Calculated properties

Formula  Symmetry  System  Method  Result
potassium actinium neptunium selenide K3AcNp2Se6  C2/m  237Np Mössbauer resonance  r²SCAN+rVV10  δ(Np) relative to NpAl2 24 mm/s
cesium strontium manganese sulfide CsSrMnS4  P21/m  -  r²SCAN+rVV10  shortest Mn–S bond length 2.08 Å; shortest Sr–S bond length 3.00 Å; shortest Cs–S bond length 3.47 Å